According to PET-OMat-S (machine-learned potential), HfZr2N3 (P-3m1) has a unit cell volume (Z = 1) of 71.88 Å³ and a volume per atom of 11.98 Å³. According to PET-OMat-S (machine-learned potential), GaAl2P2As (Imm2) has a unit cell volume (12 atoms) of 260.7 Å³. According to LDA, W2S5O (I4/mmm) has a unit cell volume (Z = 2) of 353.5 Å³. According to GGA-PBEsol, YNbO4 (I-4m2) has a unit cell volume of 173.3 Å³ and a number of formula units Z of 2. According to SG4, NiAlGe (P4/nmm) has a unit cell volume of 84.83 Å³, a number of atoms in the cell of 6 and a volume per atom of 14.14 Å³. At the r²SCAN level, Bi4MnS7 (C2/m) shows a unit cell volume of 595.9 Å³ and a number of atoms in the cell of 24. According to MACE-MPA-0 (machine-learned potential), BaRhO2 (Cmcm) has a unit cell volume (Z = 4) of 280.1 Å³. According to SevenNet-0 (machine-learned potential), YPt6B2 (P6/mmm) has a unit cell volume of 151.7 Å³ and a number of formula units Z of 1. According to r2SCAN+rVV10, Hf4AlPb (I422) has a unit cell volume of 255.7 Å³ and a number of formula units Z of 2. According to r2SCAN+rVV10, BiSiTe3 (R-3) has a unit cell volume (hexagonal axes, 30 atoms) of 1008 Å³. At the LDA level, SrLaZn2Sb2 (P-3m1) shows a unit cell volume (Z = 1) of 152.6 Å³. According to r²SCAN, Mg2Ga (P-62c) has a unit cell volume of 354.4 Å³ and a number of atoms in the cell of 18. At the GGA-PBE level, YP (Fm-3m) shows a unit cell volume (Z = 4) of 182.6 Å³. According to PET-OMat-S (machine-learned potential), Ca2MgAu2 (Immm) has a unit cell volume (Z = 2) of 249.7 Å³. According to r²SCAN, Sr2AlSbO6 (Fm-3m) has a unit cell volume of 469.6 Å³ and a number of atoms in the cell of 40. At the r²SCAN level, HfCrFe (Imma) shows a unit cell volume (Z = 4) of 180.0 Å³. At the r2SCAN+rVV10 level, Cs4AgIBr2 (P2/m) shows a unit cell volume of 405.4 Å³ and a number of formula units Z of 1. At the GGA-PBEsol level, HfNbSi2C4 (P3m1) shows a unit cell volume of 201.3 Å³ and a number of atoms in the cell of 16. According to r2SCAN+rVV10, SrTa3Se6 (P63/mcm) has a unit cell volume of 489.8 Å³, a number of formula units Z of 2 and a volume per atom of 24.49 Å³. According to r2SCAN+rVV10, RaBaTe2 (R-3m) has a unit cell volume (hexagonal axes, Z = 3) of 540.2 Å³ and a volume per atom of 45.02 Å³. According to r2SCAN+rVV10, C8H8N2O2S4Zn (P-1) has a unit cell volume of 599.5 Å³ and a number of atoms in the cell of 50. At the r²SCAN level, Hf2SnGeO8 (I-4m2) shows a unit cell volume of 293.6 Å³ and a number of atoms in the cell of 24. According to PET-OMat-S (machine-learned potential), PtTl2F6 (P-3m1) has a unit cell volume of 159.8 Å³ and a number of formula units Z of 1. According to GGA-PBE, rock-salt AgF (Fm-3m) has a unit cell volume (Z = 4) of 126.8 Å³ and a volume per atom of 15.85 Å³.